compound, space group, case, theory, result
HfMoZrCN2, "Cmcm, orthorhombic", -, r2SCAN, density of states within about 0.4 eV of the Fermi energy 0.534 states/eV per atom
BaCo2N2, "I4/mcm, tetragonal", "C_N center, on 1 of 12 sublattice sites", WC, density of states within about 0.4 eV of the Fermi energy 0.337 states/eV per atom
ZrAl2Si, I4/mmm, -, HSE06, density of states within about 0.4 eV of the Fermi energy 0.290 states/eV per atom
Zr3SiC, Cmcm, -, PBEsol, density of states within about 0.4 eV of the Fermi energy 0.653 states/eV per atom
Ca2SnPbAsP, "Pm, monoclinic", "(2,2) superlattice", PBEsol, density of states within about 0.4 eV of the Fermi energy 0.235 states/eV per atom; isotropic shear modulus μ (Hill approximation) 25.24 GPa; modulus of elasticity (Hill average) 63.95 GPa; VRH Poisson's ratio 0.267; longitudinal wave velocity of the polycrystalline aggregate 3.850 km s⁻¹; aggregate shear-wave velocity VS 2.170 km s⁻¹
Pb3SiGe8, "P1, triclinic", -, LDA, density of states within about 0.4 eV of the Fermi energy 0.124 states/eV per atom
Ti4NbGa3, "I4/mmm, tetragonal", -, PBEsol, density of states within about 0.4 eV of the Fermi energy 0.589 states/eV per atom
V3Mn2Co, "P4/mmm, tetragonal", -, LDA, density of states within about 0.4 eV of the Fermi energy 0.968 states/eV per atom; spin polarization P close to the Fermi level 14.83 %; maximum local spin moment 0.929 Bohr magnetons